First-principles data

Task: estimate the r²SCAN result for cubic Sc4P3S (Pm-3m, no. 221).
Answer: imaginary part of the interband dielectric function at 3 eV 9.4 and imaginary part of the interband dielectric function at 5 eV 8.9

Task: estimate the r²SCAN result for rhombohedral Sc4IrPt2 (R-3m, no. 166).
Answer: imaginary part of the interband dielectric function at 0.5 eV 13, imaginary part of the interband dielectric function at 0.75 eV 21, imaginary part of the interband dielectric function at 1 eV 29, imaginary part of the interband dielectric function at 1.25 eV 33, imaginary part of the interband dielectric function at 1.5 eV 27 and imaginary part of the interband dielectric function at 2 eV 18